Simulation summary

crystal  space group  method  result
ZnPtTeO₆  P312  r2SCAN meta-GGA  cell volume V (9 atoms) 101.7 Å³; volume per atom 11.30 Å³
Sr₈TeSe₅  C2/m  PET-OMAD-S (machine-learned potential)  cell volume V 967.7 Å³; number of formula units Z 2; volume per atom 34.56 Å³